First-principles data

1. wurtzite CdS (P63mc): GGA-PBE volume of the conventional unit cell 104.7 Å³, number of atoms in the cell 4
2. rhombohedral BaNiAlSi₂ (R3m): r²SCAN volume of the conventional unit cell (hexagonal axes) 610.5 Å³, number of atoms in the cell 30, volume per atom 20.35 Å³
3. trigonal Sr₂MnZnO₂SeS (P3m1): r²SCAN volume of the conventional unit cell (16 atoms) 327.2 Å³
4. cubic HfSiO₄ (F4̄3m): SevenNet-0+D3(BJ) (machine-learned potential) volume of the conventional unit cell (Z = 4) 556.7 Å³
5. wulfenite (PbMoO₄): HSE volume of the conventional unit cell (24 atoms) 363.8 Å³, volume per atom 15.16 Å³
6. ScInY2N4 (C2/m): HISS volume of the conventional unit cell 209.1 Å³, number of formula units Z 2
7. Ba5Bi2O2 (P4/mmm): r2SCAN+rVV10 volume of the conventional unit cell 304.8 Å³, number of atoms in the cell 9
8. HfAuZn2 (F-43m): HSE volume of the conventional unit cell 271.2 Å³, number of formula units Z 4
9. cubic Sn₄Ge₃C (P4̄3m): CHGNet 0.3.0 (machine-learned potential) volume of the conventional unit cell 204.4 Å³, number of atoms in the cell 8, volume per atom 25.55 Å³
10. tetragonal Pd₂AuGa (P4/mmm): r²SCAN volume of the conventional unit cell 61.36 Å³, number of atoms in the cell 4
11. hexagonal NbWIr₆ (P6̄m2): LAK volume of the conventional unit cell (8 atoms) 120.1 Å³
12. YAg8Al7Te16 (I-4): HSEsol volume of the conventional unit cell (Z = 2) 1951 Å³